Calculated properties

r²SCAN predicts that skutterudite Ru4NdSb12 has a states at the Fermi level per eV per atom of its element (Nd 5d) of 0.18, a states at the Fermi level per eV per atom of its element (Ru 4d) of 0.55, a states at the Fermi level per eV per atom of its element (Sb 5s) of 0.012 and a states at the Fermi level per eV per atom of its element (Sb 5p) of 0.47.

r²SCAN+rVV10 gives BiSb4S8 in F-43m a states at the Fermi level per eV per atom of its element (Bi 6s) of 0.32, a states at the Fermi level per eV per atom of its element (Bi 6p) of 0.066, a states at the Fermi level per eV per atom of its element (Sb 5s) of 0.40, a states at the Fermi level per eV per atom of its element (Sb 5p) of 0.097 and a states at the Fermi level per eV per atom of its element (S 3p) of 0.84.

r²SCAN predicts that MoVTa4 in P4/mmm has a states at the Fermi level per eV per atom of its element (Ta 5d) of 0.80, a states at the Fermi level per eV per atom of its element (V 3d) of 1.28 and a states at the Fermi level per eV per atom of its element (Mo 4d) of 0.75.

r²SCAN predicts that CuZnGa in Pnma has a states at the Fermi level per eV per atom of its element (Cu 3d) of 0.079, a states at the Fermi level per eV per atom of its element (Zn 3d) of 0.010, a states at the Fermi level per eV per atom of its element (Ga 4s) of 0.057 and a states at the Fermi level per eV per atom of its element (Ga 4p) of 0.49.

r²SCAN gives CuCoTi in Cmcm a states at the Fermi level per eV per atom of its element (Ti 3d) of 0.31, a states at the Fermi level per eV per atom of its element (Co 3d) of 0.21 and a states at the Fermi level per eV per atom of its element (Cu 3d) of 0.053.

r²SCAN predicts that Al4Pt3MgLa2 in P-4m2 has a states at the Fermi level per eV per atom of its element (La 5d) of 0.94, a states at the Fermi level per eV per atom of its element (La 4f) of 0.086, a states at the Fermi level per eV per atom of its element (Pt 5d) of 0.27 and a states at the Fermi level per eV per atom of its element (Al 3p) of 0.67.

r²SCAN predicts that PdSrBN in P4/nmm has a states at the Fermi level per eV per atom of its element (Sr 4d) of 0.063, a states at the Fermi level per eV per atom of its element (Pd 4d) of 0.038, a states at the Fermi level per eV per atom of its element (B 2p) of 0.031 and a states at the Fermi level per eV per atom of its element (N 2p) of 0.014.

r²SCAN+rVV10 gives In4BiTe3 in I4/mmm a states at the Fermi level per eV per atom of its element (Bi 6s) of 0.023, a states at the Fermi level per eV per atom of its element (Bi 6p) of 0.28, a states at the Fermi level per eV per atom of its element (In 5s) of 0.23, a states at the Fermi level per eV per atom of its element (In 5p) of 0.17, a states at the Fermi level per eV per atom of its element (Te 5s) of 0.019 and a states at the Fermi level per eV per atom of its element (Te 5p) of 0.25.

r²SCAN gives Ru5Hf4Mg in P4/mmm a states at the Fermi level per eV per atom of its element (Hf 5d) of 0.25 and a states at the Fermi level per eV per atom of its element (Ru 4d) of 0.33.

r²SCAN gives Zr2CSb in P63/mmc a states at the Fermi level per eV per atom of its element (Zr 4d) of 0.60, a states at the Fermi level per eV per atom of its element (C 2p) of 0.099, a states at the Fermi level per eV per atom of its element (Sb 5s) of 0.024 and a states at the Fermi level per eV per atom of its element (Sb 5p) of 0.59.

r²SCAN predicts that MnZr in Fd-3m has a states at the Fermi level per eV per atom of its element (Zr 4d) of 0.70 and a states at the Fermi level per eV per atom of its element (Mn 3d) of 0.39.

r²SCAN predicts that Fe2RhCu in Cmmm has a states at the Fermi level per eV per atom of its element (Fe 3d) of 0.68, a states at the Fermi level per eV per atom of its element (Rh 4d) of 0.34 and a states at the Fermi level per eV per atom of its element (Cu 3d) of 0.10.

r²SCAN gives NiP2 (nickel diphosphide) in Pnnm a states at the Fermi level per eV per atom of its element (Ni 3d) of 0.22 and a states at the Fermi level per eV per atom of its element (P 3p) of 0.13.

r²SCAN gives BaMo3Se3 in P63/m a states at the Fermi level per eV per atom of its element (Ba 5d) of 0.36, a states at the Fermi level per eV per atom of its element (Mo 4d) of 0.59 and a states at the Fermi level per eV per atom of its element (Se 4p) of 0.037.

r²SCAN predicts that Pd15MgSb4 in P4/mmm has a states at the Fermi level per eV per atom of its element (Pd 4d) of 0.30, a states at the Fermi level per eV per atom of its element (Sb 5s) of 0.042 and a states at the Fermi level per eV per atom of its element (Sb 5p) of 0.56.

r²SCAN gives ScAu3Al in C2/m a states at the Fermi level per eV per atom of its element (Sc 3d) of 0.42, a states at the Fermi level per eV per atom of its element (Au 5d) of 0.045 and a states at the Fermi level per eV per atom of its element (Al 3p) of 0.22.